Simulation summary

1. Nb4PbGaC2 (P-6m2): DFT-r2SCAN unit-cell volume (8 atoms) 123.8 Å³